First-principles data

DFT-PBEsol predicts that tetragonal TlIn2Hf [I-4m2, No. 119] has a lowest zone-center optical phonon frequency (negative if imaginary) of 52.34 cm^-1.
revTPSS gives orthorhombic Ga4AgPdTi2 [Amm2, No. 38] an average DOS within approximately ±0.2 eV of the Fermi level of 0.706 states/eV per atom.
r2SCAN+rVV10 predicts that the (11-22) trigonal Tc3Mo2Nb surface [P-3m1, No. 164] has a surface energy of 3.34 J m⁻².
DFT-PBEsol predicts that a neutral Co-on-Au antisite in Sr2CoAuN [P4/mmm] (30-atom cell) has an average DOS within approximately ±0.4 eV of the Fermi level of 0.525 states/eV per atom, a near-EF spin polarization of -18.41 %, a total magnetic moment per cell of 1.353 Bohr magnetons and a largest on-site spin moment of 1.484 Bohr magnetons.